Task: estimate the r2SCAN+U result for KLi2UCl6 (space group C2/c).
Answer: nearest neighbours (Li–Cl) 2.33 Å, nearest neighbours (U–Cl) 2.75 Å and nearest neighbours (K–Cl) 3.04 Å

Q: What does r2SCAN+U give for NaCaCeCl6 (space group P-31c, #163)?
A: The nearest neighbours (Ca–Cl) is 2.74 Å, the nearest neighbours (Ce–Cl) is 2.77 Å and the nearest neighbours (Na–Cl) is 2.89 Å.

Task: estimate the r2SCAN result for Na6FeS4 (space group P63mc).
Answer: nearest neighbours (Fe–S) 2.35 Å and nearest neighbours (Na–S) 2.74 Å

Task: estimate the r2SCAN result for LiSrLaTeO6 (space group F-43m).
Answer: nearest neighbours (Te–O) 1.91 Å, nearest neighbours (Li–O) 2.03 Å, nearest neighbours (La–O) 2.78 Å and nearest neighbours (Sr–O) 2.78 Å

Task: estimate the r2SCAN+rVV10 result for TlHfSe2F (space group P21/m, #11).
Answer: nearest neighbours (Hf–F) 1.95 Å, nearest neighbours (Hf–Se) 2.62 Å and nearest neighbours (Tl–F) 2.84 Å

Q: What does r2SCAN give for Eu3Cu2Zn2P4 (space group P-3m1, #164)?
A: The nearest neighbours (Cu–P) is 2.34 Å, the nearest neighbours (Zn–P) is 2.43 Å, the nearest neighbours (Eu–P) is 2.99 Å and the nearest neighbours (Eu–Cu) is 3.11 Å.

Task: estimate the r2SCAN result for YAcCu2Ge2 (space group P-3m1, #164).
Answer: nearest neighbours (Cu–Ge) 2.48 Å, nearest neighbours (Y–Cu) 3.02 Å and nearest neighbours (Ac–Ge) 3.32 Å

Q: What does r2SCAN+rVV10 give for Cs4KBr5 (space group I4/mmm, #139)?
A: The nearest neighbours (K–Br) is 3.33 Å and the nearest neighbours (Cs–Br) is 3.49 Å.

Task: estimate the r2SCAN result for Cs4(HSeO4)(HSO4)3 (space group P1, #1).
Answer: nearest neighbours (H–O) 1.00 Å, nearest neighbours (S–O) 1.45 Å, nearest neighbours (Se–O) 1.62 Å and nearest neighbours (Cs–O) 3.07 Å

Q: What does r2SCAN+rVV10 give for Na3Ba2PaS6 (space group C2/m, #12)?
A: The nearest neighbours (Pa–S) is 2.65 Å, the nearest neighbours (Na–S) is 2.85 Å and the nearest neighbours (Ba–S) is 3.08 Å.

Task: estimate the r2SCAN result for LaRhGeSi (space group P21/m, #11).
Answer: nearest neighbours (Rh–Si) 2.35 Å, nearest neighbours (Rh–Ge) 2.55 Å and nearest neighbours (La–Si) 3.09 Å

Task: estimate the r2SCAN+rVV10 result for FrPt2Te3 (space group R-3m).
Answer: nearest neighbours (Pt–Te) 2.62 Å and nearest neighbours (Fr–Pt) 3.59 Å

Task: estimate the r2SCAN result for Cr2Rh (space group Fd-3m, #227).
Answer: nearest neighbours (Cr–Cr) 2.34 Å and nearest neighbours (Cr–Rh) 2.75 Å

Q: What does r2SCAN give for ScTa2S4 (space group Imm2, #44)?
A: The nearest neighbours (Ta–S) is 2.47 Å and the nearest neighbours (Sc–S) is 2.57 Å.

Q: What does r2SCAN+rVV10 give for Ba2SmInS5 (space group Cmc21, #36)?
A: The nearest neighbours (In–S) is 2.41 Å, the nearest neighbours (Sm–S) is 2.68 Å and the nearest neighbours (Ba–S) is 3.14 Å.

Task: estimate the r2SCAN result for SnSi2S6 (space group C2/c).
Answer: nearest neighbours (Si–S) 2.12 Å and nearest neighbours (Sn–S) 2.41 Å